First-principles data

Task: estimate the DFT (r2SCAN) result for a largely disordered RhTi/HfO<sub>2</sub> stack, with 2 O/nm² at the interface (remark: a learned potential made the glass; this method failed its lab check).
Answer: effective work function 4.133 eV

Q: What does DFT (r2SCAN) give for a Fe<sub>3</sub>Rh/ZrO<sub>2</sub> stack (remark: a learned potential made the glass; this method failed a lab check: effective work function on HfO₂)?
A: The effective work function is 4.399 eV.

Q: What does DFT (r2SCAN) give for largely disordered LaNb on amorphous ZrO2 with 4.5 O/nm² between them (remark: a learned potential made the glass; this method failed its lab check)?
A: The effective work function is 3.429 eV.

Q: What does DFT (r2SCAN) give for a largely disordered MoPb/HfO<sub>2</sub> stack, with 4.5 O/nm² at the interface (remark: a learned potential made the glass; this method failed its lab check)?
A: The effective work function is 4.611 eV.

Task: estimate the DFT (r2SCAN) result for a Pb<sub>3</sub>Os/Al<sub>2</sub>O<sub>3</sub> stack (remark: a learned potential made the glass; this method failed a lab check: effective work function on HfO₂).
Answer: effective work function 4.19 eV

Task: estimate the DFT (r2SCAN) result for a NbTi/HfSiO<sub>4</sub> stack (remark: a learned potential made the glass; this method failed a lab check: effective work function on HfO₂).
Answer: effective work function 4.019 eV

Q: What does DFT (r2SCAN) give for a Zr<sub>3</sub>Nb/HfO<sub>2</sub> stack (remark: a learned potential made the glass; this method failed a lab check: effective work function on HfO₂)?
A: The effective work function is 3.56 eV.

Q: What does DFT (r2SCAN) give for crystalline Mo3Be on amorphous ZrO2 with 7 O/nm² between them (remark: a learned potential made the glass; this method failed its lab check)?
A: The effective work function is 4.408 eV.

Q: What does DFT (r2SCAN) give for CoPt on amorphous HfSiO4 (remark: a learned potential made the glass; this method failed a lab check: effective work function on HfO₂)?
A: The effective work function is 4.90 eV.

Q: What does DFT (r2SCAN) give for Mo3Nb on amorphous HfO2 (remark: a learned potential made the glass; this method failed a lab check: effective work function on HfO₂)?
A: The effective work function is 3.851 eV.

Q: What does DFT (r2SCAN) give for a crystalline Ti/ZrO<sub>2</sub> stack, with 2 O/nm² at the interface (remark: a learned potential made the glass; this method failed its lab check)?
A: The effective work function is 3.681 eV.

Q: What does DFT (r2SCAN) give for a Pd<sub>3</sub>Ni/HfO<sub>2</sub> stack (remark: a learned potential made the glass; this method failed a lab check: effective work function on HfO₂)?
A: The effective work function is 4.782 eV.

Q: What does DFT (r2SCAN) give for a crystalline AgTi/HfO<sub>2</sub> stack (remark: a learned potential made the glass; this method failed its lab check)?
A: The effective work function is 3.710 eV.

Q: What does DFT (r2SCAN) give for a crystalline TiC/HfO<sub>2</sub> stack, with 4.5 O/nm² at the interface (remark: a learned potential made the glass; this method failed its lab check)?
A: The effective work function is 3.701 eV.

Q: What does DFT (r2SCAN) give for a crystalline NbPt/ZrO<sub>2</sub> stack, with 2 O/nm² at the interface (remark: a learned potential made the glass; this method failed its lab check)?
A: The effective work function is 4.074 eV.

Q: What does DFT (r2SCAN) give for a Ni<sub>3</sub>Zn/ZrO<sub>2</sub> stack (remark: a learned potential made the glass; this method failed a lab check: effective work function on HfO₂)?
A: The effective work function is 4.298 eV.

Q: What does DFT (r2SCAN) give for a Nb<sub>3</sub>Ti/HfSiO<sub>4</sub> stack (remark: a learned potential made the glass; this method failed a lab check: effective work function on HfO₂)?
A: The effective work function is 3.979 eV.

Q: What does DFT (r2SCAN) give for an Os<sub>3</sub>Lu/SiO<sub>2</sub> stack (remark: a learned potential made the glass)?
A: The effective work function is 3.67 eV, the work function of the parted electrode is 2.94 eV and the unrelaxed work of separation is 1.88 J/m².